Calculated properties

Ti3Nb2Ge3 in P63/mcm, interstitial He
functional: DFT (r2SCAN)
binding energy of one added He atom: -1.92 eV
volume that one added He atom takes up: 4.0 Å³
change of the cell's net moment with one He atom added: 0.69 μB